## La3CuSiS7 (P63), interstitial H
r²SCAN with HSE06 band edges results
ε(+/-) − E_v: 1.49 eV
E_c − ε(+/-): 1.18 eV

## NbCoSrO5 (C2/c, #15)
r²SCAN+U results
avg. spin mag. moment per Co (own + induced): 4 μ_B

## BiGaPt2Ti2 (I-42d, #122)
r2SCAN results
B/G: 2.64
v_l: 4.39 km s⁻¹
v_t: 2.20 km s⁻¹
mean acoustic wave velocity: 2.47 km s⁻¹
T_Debye: 273 K
minimum lattice thermal conductivity: 0.68 W/m-K

## Cd2TeSe (P3m1, #156), at 300 K
r²SCAN+rVV10 results
median free path of the heat carriers: 76 nm
median velocity of the phonons responsible for heat conduction: 1.5 km s⁻¹
median lifetime of heat-carrying phonons: 44 ps

## Rb2Nb6VCl18 (R-3)
r²SCAN+U results
rms atomic displacement of rubidium per Cartesian direction at 0 K: 0.059 Å
rms atomic displacement of niobium per Cartesian direction at 0 K: 0.035 Å
rms atomic displacement of vanadium per Cartesian direction at 0 K: 0.047 Å
rms atomic displacement of chlorine per Cartesian direction at 0 K: 0.055 Å

## GaRhCoZr (F-43m, #216)
r2SCAN results
DOS at E_F: 0.30 per eV per atom

## Li2O2 (P-62m), C on O's site, site 4h at 1/3 2/3 0.19, in equilibrium with the phases into which the crystal would decompose
r²SCAN with HSE06 band edges results
remark: further charges may be stable
defect formation energy at the valence band maximum (q = 0): 6.38 eV
defect formation energy at the valence band maximum (q = -1): 7.70 eV
defect formation energy at the valence band maximum (q = -2): 9.95 eV

## MgBaNF (P4/nmm, #129)
HSE06 results
computed smallest direct gap: 3.582 eV

## V2Nb2C3 (C2/m, #12)
r2SCAN results
Nb 4d PDOS per atom integrated over occupied states: 4.0
V 3d PDOS per atom integrated over occupied states: 3.8
V 3d-band center vs. E_F (occupied states): -2.81 eV
C 2p PDOS per atom integrated over occupied states: 3.3
C 2p-band center vs. E_F (occupied states): -4.54 eV

## Al3Ga3Zr2 (Pmmm, #47)
r2SCAN results
DOS at E_F: 0.45 per eV per atom

## Co2N (Cmmm, #65)
r2SCAN results
imaginary dielectric function ε_2 (interband only) at 0.5 eV: 59
imaginary dielectric function ε_2 (interband only) at 0.75 eV: 50
imaginary dielectric function ε_2 (interband only) at 1 eV: 41
imaginary dielectric function ε_2 (interband only) at 1.25 eV: 41
imaginary dielectric function ε_2 (interband only) at 1.5 eV: 38
imaginary dielectric function ε_2 (interband only) at 2 eV: 29

## Mg2SiSe4 (Pnma)
G0W0 with spin-orbit coupling results
computed E_g: 3.88 eV

## Ba2ThRuO6 (C2/m)
r2SCAN results
conduction-band effective mass: 16.00 m_0

## SnBaCs2O4 (I-4, #82)
r²SCAN+rVV10 results
energy above the ground-state hull: 100 meV/atom
atomization energy per atom: 4.36 eV per atom
crystal density: 5.11 g/cc
DFT+SOC formation energy: -2.033 eV per atom

## KCaP (P4/nmm)
r²SCAN+rVV10 results
energy above the ground-state hull: 0.0 meV/atom
atomization energy per atom: 3.20 eV per atom
crystal density: 1.98 g/cc

## ReUC2 (Pnma, #62)
r2SCAN results
total magnetic moment per atom: 0.28 μB/atom

## PbCs2O2 (P-1, #2)
r²SCAN+rVV10 results
RMS atomic displacement (Cs, a axis, 298 K): 0.142 Å
RMS atomic displacement (Cs, b axis, 298 K): 0.149 Å
rms thermal displacement of Cs atoms parallel to c at 298 K: 0.149 Å
RMS atomic displacement (Pb, a axis, 298 K): 0.134 Å
RMS atomic displacement (Pb, b axis, 298 K): 0.141 Å
rms thermal displacement of Pb atoms parallel to c at 298 K: 0.139 Å

## delafossite GaCuO2, H_{i}, in the growth that favours it most
r²SCAN with HSE06 band edges results
defect formation energy at the valence band maximum (q = 0): 1.72 eV
defect formation energy at the valence band maximum (q = -1): 4.05 eV

## IrY3O6 (R-3, #148), Mg_{Y}
r²SCAN with HSE06 band edges results
remark: further charges may be stable
spectral width of the emission at T = 300 K (e⁻ capture, initial q = 0): 0.57 eV

## film of AlGaN2 (100) [wurtzite (11-20)] on KF (100)
r²SCAN+rVV10 results
W_sep: 1.17 J/m²
minimum distance across the interface d_min: 2.00 Å
interface dipole potential: 5.28 eV

## Pr5C2Cl9 (P-1, #2)
r2SCAN results
Pr 5d PDOS per atom integrated over occupied states: 1.8
C 2p PDOS per atom integrated over occupied states: 3.1
occupied C 2p band center relative to the valence band maximum: -2.73 eV
Cl 3p PDOS per atom integrated over occupied states: 5.4
occupied Cl 3p band center relative to the valence band maximum: -4.57 eV

## NaSbP2S6 (P21)
r2SCAN results
elastic constant C46: 1.6 GPa

## LaRhPd (Imma), (001) surface, ending in half a plane of Rh over La
r2SCAN results
outward relaxation of surface Rh atoms relative to the slab center: -0.24 Å

## PdO2 (R-3m, #166), at 300 K
r²SCAN+rVV10 results
κ_L along a: 300 W/m-K
κ_ph ∥ b: 300 W/m-K
lattice thermal conductivity along the c axis: 6.5 W/m-K

## NiScB4 (Pbam, #55)
r2SCAN results
G: 155 GPa
elastic modulus (E): 377 GPa
transverse contraction ratio: 0.21
crystal density: 4.66 g/cc
hydrostatic bulk modulus: 217 GPa
universal elastic anisotropy index: 0.41

## Sc3Ag2CsSe6 (C2/m, #12)
r2SCAN results
r2SCAN band gap before spin-orbit correction: 1.31 eV

## PCl3 (P63), at 1.5 GPa
HSE06+BSE results
binding energy E_b of the lowest-energy direct exciton: 1.392 eV
lowest bright exciton energy: 3.670 eV
real part of the complex refractive index at 589 nm with excitonic effects: 1.993

## V3WS4Te4 (P-6m2, #187)
r²SCAN+D3(BJ) results
total magnetic moment per atom: 0.27 μB/atom

## HfWSi2C4 (P3m1), Ge substituting for C (next to 4 Si), 1 in 16
WC results
remark: doubtful: it includes the strain energy of another functional's geometry
substitution energy: 2.24 eV

## PdPtSi (P-62m)
r2SCAN results
lightness (L*): 78
CIE a*: 7
CIELAB yellow-blue coordinate b*: 3
C*: 8

## Sb4S3Se2Te (P3m1, #156), -1.5% uniaxial strain along [1-100]
r²SCAN+D3(BJ) results
elastic strain energy: 1.383 meV/atom
uniaxial stress σ (positive in tension): -1.085 GPa

## HfMnNi6 (P63/mmc)
r2SCAN results
abs(m_spin) on Mn (SOC): 3.65 μ_B
abs(m_spin) on Ni (SOC): 0.39 μ_B
total spin moment M_spin with spin–orbit coupling (SOC): 5.39 μB per formula unit